Computed values

PET-OMat-S+D3(BJ) (machine-learned potential) gives trigonal InSc2N3 (P-3m1) a unit cell volume (Z = 1) of 70.27 Å³.
r²SCAN gives cubic AgPdSc2 (Fm-3m) a unit cell volume (16 atoms) of 301.5 Å³.
r²SCAN gives cubic MoTa2Ti (Fm-3m) a unit cell volume (Z = 4) of 271.7 Å³ and a volume per atom of 16.98 Å³.
mBEEF predicts that cubic Ag3Ta (Fm-3m) has a unit cell volume (16 atoms) of 269.4 Å³.
r2SCAN+D3(BJ) gives Hg2SO4 (P2/c) a unit cell volume (Z = 2) of 232.5 Å³.
GGA-PBEsol gives tetragonal ordered Mg0.6Zn0.4Se (I-4m2) a unit cell volume of 492.2 Å³, a number of atoms in the cell of 20 and a volume per atom of 24.61 Å³.
r²SCAN predicts that vacancy-ordered double perovskite Rb2PtBr6 (Fm-3m) has a unit cell volume of 1165 Å³, a number of atoms in the cell of 36 and a volume per atom of 32.37 Å³.
GGA-PBEsol gives orthorhombic ZnMn5 (Cmmm) a unit cell volume of 132.6 Å³ and a number of atoms in the cell of 12.
GGA-PBEsol predicts that tetragonal AlPt2Pd (P4/mmm) has a unit cell volume of 57.66 Å³, a number of atoms in the cell of 4 and a volume per atom of 14.42 Å³.
optB86b-vdW predicts that monoclinic Al15TlAs16S48 (Cm) has a unit cell volume (160 atoms) of 3467 Å³ and a volume per atom of 21.67 Å³.
r2SCAN+rVV10 predicts that rhombohedral HgPbTl2Cl6 (R3) has a unit cell volume (hexagonal axes, Z = 3) of 901.8 Å³.
r²SCAN predicts that hexagonal PtPuGeH (P-6m2) has a unit cell volume of 63.88 Å³, a number of formula units Z of 1 and a volume per atom of 15.97 Å³.
SevenNet-l3i5 (machine-learned potential) predicts that rhombohedral RhAgS2 (R-3m) has a unit cell volume (hexagonal axes, Z = 3) of 240.1 Å³.
r²SCAN gives tetragonal In5PdZr (P4/mmm) a unit cell volume of 155.1 Å³, a number of atoms in the cell of 7 and a volume per atom of 22.16 Å³.
HSE predicts that rhombohedral KCsO8Cl2 (R-3m) has a unit cell volume (hexagonal axes, 36 atoms) of 645.6 Å³.
r2SCAN+rVV10 gives orthorhombic Ba2Sb (Pnma) a unit cell volume of 498.5 Å³ and a number of atoms in the cell of 12.